{"compound": "La₂YRhO₆", "space_group": "No. 14", "system": "V_Y, at the chemical potential limit most favorable to the defect", "method": "r2SCAN with HSE06 band edges", "remark": "further charges may be stable", "formation energy with Fermi level at valence band top (charge -2) [eV]": 2.91, "formation energy with Fermi level at valence band top (charge -3) [eV]": 3.90}
{"compound": "Mg₄ZnSe₅", "space_group": "No. 160", "system": "Mg_Zn, at the chemical potential limit most favorable to the defect", "method": "r2SCAN+rVV10 with HSE06 band edges", "formation energy with Fermi level at valence band top (charge +2) [eV]": 0.74, "formation energy with Fermi level at valence band top (charge +1) [eV]": 0.24, "formation energy with Fermi level at valence band top (charge 0) [eV]": -0.09}